La4Te3SeCl4 (space group Fmm2); rVV10; volume of the unit cell 1734 Å³; number of formula units Z 4
Ba4FeTaO8 (space group Cmmm); r2SCAN+U; conventional cell volume 443.0 Å³; number of atoms in the cell 28; volume per atom 15.82 Å³
Mg2PbP2 (space group P-4m2); LDA; cell volume V (5 atoms) 104.4 Å³; volume per atom 20.87 Å³
RbGdTe2 (space group R-3m); PBEsol; volume of the conventional unit cell (hexagonal axes) 439.8 Å³; number of formula units Z 3
PtAuAg2 (space group P-6m2); MACE-MPA-0 (machine-learned potential); cell volume (4 atoms) 68.51 Å³
Cu2HfIn (space group Fm-3m); r2SCAN; volume of the conventional unit cell 256.0 Å³; number of formula units Z 4
Tl4MgTe3 (space group I4/mcm); r2SCAN+rVV10; cell volume 972.2 Å³; number of formula units Z 4
zinc metavanadate (space group C2); PBEsol (remark: doubtful: a label or description may not fit the structure that was computed); cell volume V (18 atoms) 239.2 Å³; volume per atom 13.29 Å³
YCo2B2 (space group C2/c); PBE; cell volume V (20 atoms) 237.6 Å³; volume per atom 11.88 Å³
molybdenum ditelluride (space group Pa-3); PET-OMat-S (machine-learned potential); cell volume V 305.7 Å³; number of formula units Z 4
Zr2NiSi (space group P-1); r2SCAN; conventional cell volume (8 atoms) 139.0 Å³
TaMo10 (space group C2/m); r2SCAN; conventional cell volume (Z = 2) 348.1 Å³
B2 RhAl (space group Pm-3m); PBEsol; unit cell volume (Z = 1) 26.26 Å³; volume per atom 13.13 Å³
MoS3 (space group P63); r2SCAN; volume of the conventional unit cell (8 atoms) 170.0 Å³; volume per atom 21.25 Å³
Sr3SnHfTiO9 (space group Amm2); PBE; cell volume (30 atoms) 405.8 Å³; volume per atom 13.53 Å³
K2HgAs (space group P6_3/mmc); PET-MAD-S 1.6 (machine-learned potential); volume of the unit cell 251.9 Å³; number of atoms in the cell 8